DFT results

| crystal | symmetry | theory | result |
|---|---|---|---|
| TiPt8 | I4/mmm | DFT (r2SCAN) | bulk resistivity at room temperature 12.0 μΩ-cm |
| Li2VO2F2 | Cm | r2SCAN+U | net magnetization 0.14 Bohr magnetons per atom |